Compound	Symmetry	Functional	Result
InVBr2F	P4/mmm	r2SCAN+U	distance to the convex hull 96 meV per atom; density 4.81 g cm⁻³
Li₆CuB₄O₁₀	P1, no. 1	r2SCAN meta-GGA	distance to the convex hull 43 meV per atom; cohesive energy of the solid 5.47 eV atom⁻¹; density 2.63 g cm⁻³
C₂₃H₂₉O₄P	P1, no. 1	r2SCAN+rVV10	distance to the convex hull 155 meV per atom; cohesive energy of the solid 4.78 eV atom⁻¹; density 1.26 g cm⁻³
CaBi2O(PO4)2	Pnma	r2SCAN meta-GGA	distance to the convex hull 70 meV per atom; cohesive energy of the solid 5.05 eV atom⁻¹; density 5.57 g cm⁻³; formation energy per atom including spin-orbit coupling -2.195 eV atom⁻¹
Ba₂GdCl₇	P2₁/c, no. 14	r2SCAN+rVV10	distance to the convex hull 0.0 meV per atom; cohesive energy of the solid 4.70 eV atom⁻¹; density 4.07 g cm⁻³
CeInGa₂I₆	R3, no. 146	r2SCAN+U	distance to the convex hull 85 meV per atom; density 4.35 g cm⁻³
NaPdPaTe3	Cmcm	r2SCAN+rVV10	distance to the convex hull 0.0 meV per atom; cohesive energy of the solid 4.28 eV atom⁻¹; density 7.26 g cm⁻³; formation energy per atom including spin-orbit coupling -0.959 eV atom⁻¹
C6H12BNO6	C2221	r2SCAN+rVV10	distance to the convex hull 119 meV per atom; cohesive energy of the solid 4.70 eV atom⁻¹; density 1.51 g cm⁻³
Fr₂LiBiBr₆	Fm3̄m, no. 225	r2SCAN+rVV10	distance to the convex hull 0.0 meV per atom; density 5.50 g cm⁻³; formation energy per atom including spin-orbit coupling -1.498 eV atom⁻¹
Rb2KLuBr6	Fm-3m	r2SCAN+rVV10	distance to the convex hull 58 meV per atom; cohesive energy of the solid 3.61 eV atom⁻¹; density 3.79 g cm⁻³
Li₃Tl₃HgBr₈	R3̄m, no. 166	r2SCAN+rVV10	distance to the convex hull 54 meV per atom; cohesive energy of the solid 2.78 eV atom⁻¹; density 5.72 g cm⁻³; formation energy per atom including spin-orbit coupling -1.107 eV atom⁻¹
K₃PaF₇	Cm, no. 8	r2SCAN meta-GGA	distance to the convex hull 8 meV per atom; cohesive energy of the solid 4.95 eV atom⁻¹; density 3.75 g cm⁻³; formation energy per atom including spin-orbit coupling -3.577 eV atom⁻¹
CsTiSn2Cl8	P-1	r2SCAN+U+rVV10	distance to the convex hull 74 meV per atom; density 3.32 g cm⁻³; formation energy per atom including spin-orbit coupling -1.550 eV atom⁻¹
LaNpBr6	P-6	r2SCAN+rVV10	distance to the convex hull 27 meV per atom; cohesive energy of the solid 4.35 eV atom⁻¹; density 5.86 g cm⁻³; formation energy per atom including spin-orbit coupling -2.062 eV atom⁻¹
Na₂Cu₂TeO₆	C2/m, no. 12	r2SCAN+U	distance to the convex hull 0.0 meV per atom; density 4.90 g cm⁻³; formation energy per atom including spin-orbit coupling -1.361 eV atom⁻¹
Fr₂MnBr₆	Fm3̄m, no. 225	r2SCAN+U+rVV10	distance to the convex hull 34 meV per atom; density 5.31 g cm⁻³; formation energy per atom including spin-orbit coupling -1.341 eV atom⁻¹